LaOBiS2 [P4/nmm] by vdW-DF-cx => conventional cell volume 227.1 Å³, number of atoms in the cell 10
Ca4Ni6WO16 [Fmm2] by PBE+U => volume of the conventional unit cell (108 atoms) 1801 Å³, volume per atom 16.68 Å³
LaNi₂B₂C₂ [I4/mmm] by PBE => unit cell volume 166.9 Å³, number of formula units Z 2
ZrGaAl₂ [P4/mmm] by LDA => volume of the conventional unit cell (4 atoms) 65.44 Å³
Ge₃Si₃C₂ [Pmm2] by PET-OMat-S (machine-learned potential) => unit-cell volume 129.2 Å³, number of atoms in the cell 8
Mg5Te4S [I-4] by r2SCAN+rVV10 => cell volume (20 atoms) 617.0 Å³
rocksalt PaAs by PBEsol => unit cell volume (8 atoms) 187.3 Å³
W₂Ru₂CuNi₃ [Fmmm] by PBEsol => conventional cell volume 400.7 Å³, number of formula units Z 4, volume per atom 12.52 Å³